Simulation summary

| Compound | Space group | Method | Remark | Result |
|---|---|---|---|---|
| Bi1 Ni1 O6 Te1 | P-31c, #163 | r2SCAN+U | has imaginary modes | minimum phonon frequency (negative if imaginary) -207 cm^-1 |
| K3NaCr2O8 | P-3m1 | r2SCAN | has imaginary modes | minimum phonon frequency (negative if imaginary) -35 cm^-1; maximum phonon frequency 1030 cm^-1; frequency of the highest longitudinal optical (LO) mode at the Γ point 1030 cm^-1 |
| ordered Ba0.5Sr0.5SeO3 | R-3, #148 | r2SCAN | has imaginary modes | minimum phonon frequency (negative if imaginary) -20 cm^-1; maximum phonon frequency 809 cm^-1; frequency of the highest longitudinal optical (LO) mode at the Γ point 809 cm^-1 |
| Ca1 Cu2 F12 | P-4m2, #115 | r2SCAN+rVV10 | has imaginary modes | minimum phonon frequency (negative if imaginary) -47 cm^-1; maximum phonon frequency 702 cm^-1; frequency of the highest longitudinal optical (LO) mode at the Γ point 702 cm^-1 |
| Au1 Bi1 O6 Sr2 | C2/m, #12 | r2SCAN | has imaginary modes | minimum phonon frequency (negative if imaginary) -34 cm^-1; maximum phonon frequency 696 cm^-1; frequency of the highest longitudinal optical (LO) mode at the Γ point 693 cm^-1 |
| Ca1 P2 Sn2 | P6_3/mmc, #194 | r2SCAN+rVV10 | has imaginary modes | minimum phonon frequency (negative if imaginary) -13 cm^-1; maximum phonon frequency 333 cm^-1 |
| 2H-BaMnO3 | P6_3/mmc, #194 | r2SCAN+U | has imaginary modes | minimum phonon frequency (negative if imaginary) -28 cm^-1; maximum phonon frequency 687 cm^-1; frequency of the highest longitudinal optical (LO) mode at the Γ point 676 cm^-1 |
| F6 Ga1 Nb1 | R-3, #148 | r2SCAN | has imaginary modes | minimum phonon frequency (negative if imaginary) -40 cm^-1; maximum phonon frequency 697 cm^-1; frequency of the highest longitudinal optical (LO) mode at the Γ point 696 cm^-1 |